Q: What does PBEsol give for Nb6Pt7 (R-3m)?
A: The conventional cell volume (hexagonal axes) is 638.0 Å³ and the number of formula units Z is 3.

Q: What does PET-MAD-S 1.6 (machine-learned potential) give for InB4NAs4 (R3m)?
A: The cell volume V (hexagonal axes, 30 atoms) is 424.1 Å³ and the volume per atom is 14.14 Å³.

Task: estimate the vdW-DF-cx result for Be2SnSiAs4 (I-4).
Answer: unit cell volume 330.5 Å³ and number of formula units Z 2

Task: estimate the HSE06 result for ZnGa2S2Te2 (C2).
Answer: conventional cell volume 366.6 Å³ and number of atoms in the cell 14

Task: estimate the SevenNet-0 (machine-learned potential) result for B2 FeRh (Pm-3m).
Answer: unit-cell volume 27.37 Å³ and number of atoms in the cell 2

Q: What does MACE-MPA-0 (machine-learned potential) give for ScInS2 (R-3m)?
A: The unit-cell volume (hexagonal axes, Z = 3) is 276.5 Å³.

Q: What does r²SCAN+rVV10 give for Nd4InSbS9 (P43212)?
A: The unit cell volume is 2869 Å³, the number of atoms in the cell is 120 and the volume per atom is 23.91 Å³.

Task: estimate the PBEsol result for CaCu5-type LaNi5 (P6/mmm).
Answer: cell volume 81.95 Å³ and number of formula units Z 1

Q: What does r²SCAN+rVV10 give for Rb2MnSnSe2S2 (P-421m)?
A: The cell volume is 444.8 Å³, the number of formula units Z is 2 and the volume per atom is 27.80 Å³.

Task: estimate the HSE06 result for TiVO3 (R3c).
Answer: cell volume (hexagonal axes, 30 atoms) 308.4 Å³ and volume per atom 10.28 Å³

Q: What does r²SCAN+rVV10 give for Sn3S2Se (Fmmm)?
A: The volume of the conventional unit cell is 600.6 Å³ and the number of atoms in the cell is 24.

Task: estimate the MACE-MPA-0 (machine-learned potential) result for GaAlBi2 (P-4m2).
Answer: unit cell volume 131.5 Å³ and number of formula units Z 1